Calculated properties

Task: estimate the r2SCAN meta-GGA result for HfZr$_{2}$Pd (P4/mmm).
Answer: shear modulus 47.3 GPa, Young's modulus 126 GPa, Poisson ratio 0.33, density 9.49 g/cm³, hydrostatic bulk modulus 121 GPa and universal anisotropy index 1.7

Q: What does r²SCAN+rVV10 give for CdAlAsSe (R3m)?
A: The electron density of states mass is 0.12 m_e, the effective density of conduction states at 300 K is 1.1e+18 per cm³, the distance to the next conduction band is 1.11 eV, the hole mass is 0.54 m_e, the hole density of states mass is 1.4 m_e and the effective density of valence states at 300 K is 4e+19 per cm³.

Q: What does PET-OMat-S (machine-learned potential) give for VFePtPd (I-4m2)?
A: The lowest optical phonon at the zone centre (negative if imaginary) is 118.2 cm⁻¹.

Task: estimate the r²SCAN+rVV10 result for GeTe$_{2}$ (P-3m1).
Answer: density 6.69 g/cm³, energy above competing phases 98 meV/atom, cohesive energy 2.97 eV/atom and states at Fermi level 0.50 per eV per atom

Task: estimate the r2SCAN meta-GGA result for a neutral vacancy on the Ni sublattice (VNi) in Ni$_{17}$Al$_{12}$Si$_{20}$ (I-43m) (Ni-rich limit).
Answer: formation energy 0.26 eV

Task: estimate the r2SCAN meta-GGA result for PdPtZn3 (Cmcm).
Answer: interband ε2 (0.5 eV) 50, interband ε2 (0.75 eV) 36, interband ε2 (1 eV) 29, interband ε2 (1.25 eV) 17, interband ε2 (1.5 eV) 13 and interband ε2 (2 eV) 12

Task: estimate the r²SCAN+rVV10 result for a film of orthorhombic GeAsSe(001) on 4H SiC(11-20).
Answer: work of separation 1.02 J/m², shortest distance across 2.07 Å and interface dipole -0.599 eV

Task: estimate the the study of a defect (r²SCAN+rVV10, against HSE06's band edges) result for interstitial H in Ag3Hg2Al3Te8 (P-4).
Answer: defect's formation energy in mid-gap, under the growth that favours it 1.68 eV

Q: What does r2SCAN meta-GGA give for Rb$_{2}$SeOF$_{4}$ (Cmcm)?
A: The formation energy is -2.28 eV per atom.

Q: What does HSE06 hybrid DFT give for TmCuGe (P6$_{3}$mc)?
A: The density of states within about 0.2 eV of the Fermi level is 0.149 states/eV per atom, the spin polarisation near the Fermi level is 15.14 % and the largest spin moment on one atom is 2.003 μB.

Q: What does r²SCAN+rVV10 give for C12H11BrN2O (P-1)?
A: The nearest neighbours (C–H) is 1.08 Å, the nearest neighbours (C–O) is 1.23 Å, the nearest neighbours (C–N) is 1.32 Å, the nearest neighbours (C–C) is 1.37 Å and the nearest neighbours (C–Br) is 1.90 Å.

Task: estimate the r2SCAN meta-GGA result for RbTlAgF$_{6}$ (C2).
Answer: net magnetic moment 0.11 μB per atom

Q: What does r²SCAN + spin-orbit coupling give for electrons in AsTeSe2 (P1) (remark: The undoped crystal's own electrons and holes change the coefficient by 10 μV/K or more up to 10¹⁸ per cm³ at 900 K, and the second set's often at heavier doping and lower temperature too. Those values hang on the gap, and on giving electrons and holes the same relaxation time. r2SCAN usually makes a gap too narrow. HSE06 gives these bands a gap of 1.35 eV)?
A: The Seebeck coefficient at 900 K (doping 1e+18 per cm³) is -522 μV/K, the Seebeck coefficient at 900 K (doping 1e+19 per cm³) is -492 μV/K, the Seebeck coefficient at 900 K (doping 1e+20 per cm³) is -300 μV/K and the Seebeck coefficient at 900 K (doping 1e+21 per cm³) is -130 μV/K.

Q: What does r²SCAN + spin-orbit coupling give for orthorhombic perovskite SrPbO$_{3}$ (remark: The undoped crystal's own electrons and holes change the coefficient by 10 μV/K or more up to 10¹⁹ per cm³ at 900 K, and the second set's often at heavier doping and lower temperature too. Those values hang on the gap, and on giving electrons and holes the same relaxation time. r2SCAN usually makes a gap too narrow)?
A: The undoped conductivity over relaxation time (a, 600 K) is 0.00077 ×10¹⁸ per Ω m s, the undoped conductivity over relaxation time (a, 900 K) is 0.035 ×10¹⁸ per Ω m s, the undoped conductivity over relaxation time (b, 600 K) is 0.00059 ×10¹⁸ per Ω m s, the undoped conductivity over relaxation time (b, 900 K) is 0.027 ×10¹⁸ per Ω m s, the undoped conductivity over relaxation time (c, 600 K) is 0.00052 ×10¹⁸ per Ω m s and the undoped conductivity over relaxation time (c, 900 K) is 0.024 ×10¹⁸ per Ω m s.

Task: estimate the r²SCAN+rVV10 result for a film of cubic LaTe(100) on rhombohedral CdCl$_{2}$(0001).
Answer: shortest distance across 3.06 Å and interface dipole -1.22 eV

Q: What does HSE06 hybrid DFT give for TbDyAg$_{2}$O$_{4}$ (P-3m1) (remark: 4f levels left out)?
A: The calculated least direct gap is 4.24 eV.